According to r2SCAN, W4Pd in Fmmm has a volume of the unit cell (20 atoms) of 314.2 Å³.
At the r2SCAN level, the Li-Ba-Au compound LiBa2Au in P63/mmc shows a conventional cell volume (Z = 2) of 321.0 Å³.
At the PET-MAD-S 1.6 (machine-learned potential) level, the Sr-Cd-Ga-Sn compound Sr2Cd3GaSn4 in P-4m2 shows a volume of the conventional unit cell of 280.5 Å³ and a number of formula units Z of 1.
According to SG4, CsRbLi2S2 (cesium rubidium lithium sulfide) in P4mm has a unit cell volume of 145.3 Å³ and a number of formula units Z of 1.